Simulation summary

DFT (PBEsol) run on Mo3RhPt2 [P4/mmm], on the lattice of Ta3RhPt2 (remark: doubtful) finished: Drude plasma energy ħω_p along the c axis = 4.056 eV